Within r²SCAN, Ca2CuGa3Pt4 (P-4m2, tetragonal) is found to have a C_abs/V of a small sphere in water (400–700 nm) of 22 μm²/μm³ and a C_abs/V of a small sphere in water (700–1350 nm) of 4.8 μm²/μm³. NiSe2 (nickel diselenide) (P-3m1, trigonal) was studied in r2SCAN+rVV10, where its C_abs/V of a small sphere in water (400–700 nm) equals 19 μm²/μm³ and its C_abs/V of a small sphere in water (700–1350 nm) equals 4.6 μm²/μm³. Within r²SCAN, As2NiPdSr (I4/mmm, tetragonal) is found to have a C_abs/V of a small sphere in water (400–700 nm) of 22 μm²/μm³ and a C_abs/V of a small sphere in water (700–1350 nm) of 7.4 μm²/μm³. Within r²SCAN, Cr4V3W2 (P-3m1, trigonal) is found to have a C_abs/V of a small sphere in water (400–700 nm) of 9.2 μm²/μm³ and a C_abs/V of a small sphere in water (700–1350 nm) of 3.9 μm²/μm³. Within r2SCAN+U, NiO12Sb3Sr4 (Im-3m, cubic) is found to have a C_abs/V of a small sphere in water (400–700 nm) of 4.6 μm²/μm³ and a C_abs/V of a small sphere in water (700–1350 nm) of 9.1 μm²/μm³. AcNiZn2 (Cmcm, orthorhombic) was studied in r²SCAN, where its C_abs/V of a small sphere in water (400–700 nm) equals 15 μm²/μm³ and its C_abs/V of a small sphere in water (700–1350 nm) equals 5.2 μm²/μm³. AgGe3Pt4Sr2 (P-4m2, tetragonal) was studied in r²SCAN, where its C_abs/V of a small sphere in water (400–700 nm) equals 24 μm²/μm³ and its C_abs/V of a small sphere in water (700–1350 nm) equals 6.9 μm²/μm³. AlLaYZn (F-43m, cubic) was studied in r²SCAN, where its C_abs/V of a small sphere in water (400–700 nm) equals 14 μm²/μm³ and its C_abs/V of a small sphere in water (700–1350 nm) equals 4.0 μm²/μm³. Within r²SCAN, Al4La3Pt4 (Immm, orthorhombic) is found to have a C_abs/V of a small sphere in water (400–700 nm) of 16 μm²/μm³ and a C_abs/V of a small sphere in water (700–1350 nm) of 5.6 μm²/μm³. Within r²SCAN, Ca4Pd5Zr (P4/mmm, tetragonal) is found to have a C_abs/V of a small sphere in water (400–700 nm) of 35 μm²/μm³ and a C_abs/V of a small sphere in water (700–1350 nm) of 4.4 μm²/μm³. Ba4Pd3Si (Pmm2) was studied in r²SCAN, where its C_abs/V of a small sphere in water (400–700 nm) equals 18 μm²/μm³ and its C_abs/V of a small sphere in water (700–1350 nm) equals 7.2 μm²/μm³. PtZn2Ga8 (C2/m) was studied in r²SCAN, where its C_abs/V of a small sphere in water (400–700 nm) equals 8.3 μm²/μm³ and its C_abs/V of a small sphere in water (700–1350 nm) equals 2.9 μm²/μm³.